## ScFe6In6 [Immm]
r²SCAN results
average Bader charge of Sc: 1.47 e
average Bader charge of Fe: -0.07 e
average Bader charge of In: -0.17 e

## chalcopyrite CuBS<sub>2</sub>
r²SCAN results
Fröhlich polaron constant α of conduction electrons: 0.179
E<sub>b</sub> (electron polaron): 12 meV
electron polaron effective mass: 0.46 m_e
Fröhlich coupling constant α for holes: 0.246
binding energy of the hole polaron: 17 meV
polaron mass for holes: 0.82 m_e

## NaErO<sub>2</sub> [C2/c], substitutional F on the O site, crystallographic site 8f, atomic coordinates (0.21, 0.44, 0.21)
r2SCAN with HSE06 band edges results
remark: further charges may be stable
number of singly occupied orbitals in the +1 charge state: 0.00
number of singly occupied orbitals in the 0 charge state: 1

## Mg<sub>4</sub>PdAg<sub>2</sub>In [R-3m]
r²SCAN results
compression modulus: 69 GPa

## Li<sub>3</sub>GdAs<sub>2</sub> [P-3m1]
r²SCAN results
distance between the nearest lithium and arsenic atoms: 2.55 Å
minimum Li–Li interatomic distance: 2.64 Å
distance between the nearest gadolinium and arsenic atoms: 3.00 Å

## In<sub>2</sub>Ga<sub>5</sub>N<sub>5</sub>Sb<sub>2</sub> [R3m]
PBEsol results
volume per atom: 16.2 A^3/atom

## Al2CoCu2 [I4/mmm]
LDA results
electronic DOS in a window of about ±0.2 eV centered on the Fermi energy: 0.411 states/eV per atom
spin polarisation near the Fermi level: 0.91 %
maximum site-projected spin moment: 0.247 μ_B

## YPSe3S [P-1], interstitial Y, in the growth that favours it most
r2SCAN+rVV10 with HSE06 band edges results
remark: further charges may be stable
formation energy for E<sub>F</sub> in the middle of the band gap: 2.44 eV

## Co<sub>2</sub>Zr<sub>3</sub>B<sub>2</sub>N<sub>3</sub> [I4/mmm]
r²SCAN results
absorption cross section per unit volume of a small sphere in water from 400 to 700 nm: 13 μm²/μm³
absorption cross section per unit volume of a small sphere in water from 700 to 1350 nm: 7.3 μm²/μm³

## Sc<sub>4</sub>BiSb<sub>3</sub> [I4/mmm]
r2SCAN+rVV10 results
elastic shear modulus: 40.8 GPa
E: 103 GPa
Poisson's ratio ν: 0.26
crystallographic density D<sub>x</sub>: 6.13 g cm⁻³
bulk modulus: 71.0 GPa
A<sub>U</sub>: 1.1

## LiTl<sub>3</sub>Te<sub>2</sub>S<sub>6</sub> [C2/m]
r2SCAN with spin–orbit coupling results
magnitude of the valence-band spin splitting: 0.00 meV
valence-band spin-splitting coefficient α: 0.00 eV Å
conduction-electron spin splitting: 0.00 meV
k-linear conduction-band spin-splitting coefficient: 0.00 eV Å

## IrPd<sub>3</sub>Pt<sub>4</sub> [I4/mmm]
r²SCAN results
volume per atom: 15.0 A^3/atom

## chalcopyrite BeSiAs<sub>2</sub>, substitutional Cr on the Be site
r2SCAN with HSE06 band edges results
number of singly occupied orbitals in the +1 charge state: 3
number of singly occupied orbitals in the 0 charge state: 4
number of singly occupied orbitals in the -1 charge state: 5

## Ni<sub>3</sub>Cu<sub>3</sub>Zn<sub>2</sub>B [P-62m]
r²SCAN results
compression modulus: 167 GPa

## Ti<sub>3</sub>Mo<sub>2</sub>WB<sub>6</sub> [C2]
MACE-MPA-0 (machine-learned potential) results
lowest zone-centre optic mode frequency (negative when imaginary): 165.3 1/cm

## α-alumina [R-3c], substitutional Rh on the Al site, defect formation energy minimized over growth conditions
r2SCAN with HSE06 band edges results
remark: further charges may be stable
formation energy in the -2 charge state with the Fermi level at the valence band maximum: 12.73 eV
formation energy in the -3 charge state with the Fermi level at the valence band maximum: 20.88 eV
formation energy in the -4 charge state with the Fermi level at the valence band maximum: 28.34 eV

## Cs<sub>3</sub>PbPu<sub>2</sub>O<sub>9</sub> [Cm]
r²SCAN results
distance between the nearest plutonium and oxygen atoms: 1.82 Å
distance between the nearest lead and oxygen atoms: 2.27 Å
distance between the nearest cesium and oxygen atoms: 3.07 Å

## NbSnS<sub>2</sub>Se<sub>2</sub> [P-6m2], external pressure of 1.5 GPa
HSE06+D3(BJ) results
lowest zone-centre optic mode frequency (negative when imaginary): 25.73 1/cm

## Y5Au2Si2 [Cmce]
r²SCAN results
average Bader charge of Y: 1.62 e
average Bader charge of Au: -2.08 e
average Bader charge of Si: -1.97 e

## NaTl<sub>3</sub>(SeO<sub>3</sub>)<sub>2</sub> [P-3m1]
HSE06 results
calculated direct band gap: 4.26 eV
calculated band gap in the presence of spin-orbit coupling: 3.82 eV
calculated SOC-corrected minimum direct gap: 4.07 eV

## MgBe<sub>2</sub>P<sub>2</sub> [P-3m1]
r²SCAN results
calculated direct band gap: 3.12 eV

## CsHF [C2/m]
PBEsol results
volume per atom: 22.5 A^3/atom

## Ba<sub>2</sub>SnSbAs [P2<sub>1</sub>/m]
r2SCAN+rVV10 results
electric field gradient V<sub>zz</sub> at Sn: -12.2 ×10²¹ V/m²
electric field gradient asymmetry η at the tin nucleus: 0.14
electric field gradient V<sub>zz</sub> at Sb: -30.6 ×10²¹ V/m²
electric field gradient asymmetry η at the antimony nucleus: 0.55
absolute value of the nuclear quadrupole coupling constant of antimony: 401 MHz
max. NQR freq. (Sb): 114 MHz

## SnP3 [R-3m], 119Sn Mössbauer spectrum
r²SCAN results
isomeric shift of Sn referred to CaSnO<sub>3</sub> or SnO<sub>2</sub>: 2.59 mm/s
electric quadrupole splitting at the tin nucleus: 0.05 mm/s
electric field gradient V<sub>zz</sub> at Sn: -0.60 ×10²¹ V/m²
electric field gradient asymmetry η at the tin nucleus: 0.00

## CsAuS2O8 [P-1], on the lattice of RbAuS2O8
G0W0+BSE results
binding energy of the lowest zero-momentum exciton: 2.539 eV
lowest bright exciton energy: 4.695 eV
n(589 nm) with excitonic effects: 1.755

## double perovskite Sr<sub>2</sub>NdTaO<sub>6</sub>, holes
r2SCAN with spin–orbit coupling results
remark: The holes are so heavy that they may hop rather than move in bands, which the calculation assumes
thermopower S with 1e+18 carriers/cm³ at 600 K: 842 uV/K
thermopower S with 1e+19 carriers/cm³ at 600 K: 643 uV/K
thermopower S with 1e+20 carriers/cm³ at 600 K: 445 uV/K
thermopower S with 1e+21 carriers/cm³ at 600 K: 246 uV/K

## La<sub>2</sub>Pd<sub>4</sub>InP<sub>3</sub> [P-4m2]
r²SCAN results
free-carrier plasma energy without interband screening: 3.18 eV
smallest principal value of unscreened ħω_p: 2.34 eV
ħω of the lowest plasmon: 14.00 eV
absorptance averaged over the solar spectrum in the opaque limit: 50 %
visible light transmittance of a 10 nm film: 29 %
width of the hyperbolic region: 0.00 eV

## osmium tetrachloride (OsCl<sub>4</sub>) [Cmmm]
r2SCAN+rVV10 results
Os rms displacement from equilibrium along a, ⟨u_a²⟩^(1/2), at 298 K: 0.134 Å
RMS atomic displacement (Os, b axis, 298 K): 0.116 Å
298 K rms displacement ⟨u_c²⟩^(1/2) of osmium atoms: 0.080 Å
Cl rms displacement from equilibrium along a, ⟨u_a²⟩^(1/2), at 298 K: 0.158 Å
RMS atomic displacement (Cl, b axis, 298 K): 0.149 Å
298 K rms displacement ⟨u_c²⟩^(1/2) of chlorine atoms: 0.120 Å

## ordered CdTe<sub>0.2</sub>S<sub>0.8</sub> [I-4m2], S on the Cd site, 4e site, x = 0, y = 0, z = 0.19, in the growth limit that most favours the defect
r2SCAN+rVV10 with HSE06 band edges results
formation energy for E<sub>F</sub> in the middle of the band gap: 2.10 eV

## BaMg<sub>2</sub>Si<sub>2</sub> [I4/mmm]
r2SCAN with spin–orbit coupling results
remark: The undoped crystal's own electrons and holes change the coefficient by 10 μV/K or more up to 10²¹ per cm³ at 300 K, up to 10²¹ at 600 K and up to 10²¹ at 900 K, and the second set's often at heavier doping and lower temperature too. Those values, of which some even have their sign reversed, hang on the overlap, and on giving electrons and holes the same relaxation time. r2SCAN can close a real gap. HSE06 gives these bands no gap
intrinsic conductivity normalised by the relaxation time τ at room temperature: 78 ×10¹⁸ per Ω m s
intrinsic conductivity normalised by the relaxation time τ at 600 K: 82 ×10¹⁸ per Ω m s
intrinsic conductivity normalised by the relaxation time τ at 900 K: 90 ×10¹⁸ per Ω m s

## Cs<sub>2</sub>NpPu<sub>2</sub>Se<sub>6</sub> [C2/m]
HSE06 results
calculated direct band gap: 1.88 eV

## NiO<sub>2</sub>F<sub>2</sub> [P-1], +2.4% uniaxial deformation along [010], cell otherwise fixed
rVV10 results
calculated E<sub>g</sub>: 0.68 eV